Simulation summary

r2SCAN meta-GGA gives Ba2Ca2Cu3HgO8 [P4/mmm] (remark: may be too low, without LO-TO splitting) a high-frequency edge of the phonon DOS of 641 cm^-1.